With HSE06+D3, we obtain for SiBr3 [R-3] (on the lattice of SiI3) a calculated minimum vertical band gap of 5.342 eV, a G_H of 0.58 GPa, an aggregate Young's modulus Y (VRH) of 1.40 GPa, an elastic stiffness constant C11 of 1.64 GPa, an elastic stiffness constant C12 of 0.44 GPa and an elastic stiffness constant C13 of 0.23 GPa. With HSE, we obtain for SnMn2Se4 [I-42m] (on the lattice of Mn2GeSe4) a calculated minimum vertical band gap of 1.735 eV and a largest local spin magnetic moment μ_spin of 4.313 Bohr magnetons.